Simulation summary

When tetragonal Sr$_3$Hg$_2$Tl [P4/mmm] is calculated with r2SCAN meta-GGA, the ρ is 7.51 g/cc, the E$_{hull}$ (compound itself excluded from the hull) is -3 meV per atom, the cohesive energy E$_c$ is 1.96 eV/atom and the Fermi-level density of states is 0.49 per eV per atom. When SrLaSb [I4/mmm] is calculated with r²SCAN+rVV10, the ρ is 5.62 g/cc, the cohesive energy E$_c$ is 3.96 eV/atom and the Fermi-level density of states is 0.693 per eV per atom.